| crystal | space group | functional | density of states within about 0.2 eV of the Fermi level [states/eV per atom] |
|---|---|---|---|
| Cu2PbTe3 | Imm2 | PBEsol+D3 | 0.561 |
| CoReSi | P-62m | LDA (VWN) | 0.869 |